Calculated properties

Calculations on Ca1 O6 Sr1 Ti2 (Pmc2_1, No. 26) with a learned potential, harmonic, at constant volume, on a structure that the potential relaxed and DFT didn't yield a harmonic vibrational heat capacity at T = 298 K using a machine-learning force field (MLFF) of 194 J/(mol K).

Calculations on Cd1 Cl4 Li2 (P2_1/m, No. 11) with a learned potential, harmonic, at constant volume, on a structure that the potential relaxed and DFT didn't yield a harmonic vibrational heat capacity at T = 298 K using a machine-learning force field (MLFF) of 161.7 J/(mol K).